Simulation summary

r2SCAN meta-GGA gives a neutral germanium-site vacancy (V_Ge) in chalcopyrite zinc germanium arsenide (Ge-rich limit) (remark: ends as As on Ge's site beside a vacancy of As) a change in total magnetization of 0.0 μ_B. r²SCAN+U gives a neutral oxygen-site vacancy (V_O) in SrMnIrO6 in P312 (O-rich limit) a change in total magnetization of 2 μ_B.